Calculated properties

compound, space group, system, method, peak τ-scaled power factor σS²/τ at room temperature [×10¹⁰ W/(m K² s)], peak τ-scaled power factor σS²/τ at 600 K [×10¹⁰ W/(m K² s)], peak τ-scaled power factor σS²/τ at 900 K [×10¹⁰ W/(m K² s)]
PdSrSi, P2₁3, holes, HSE06 + spin-orbit coupling, 1.4, 5.6, 12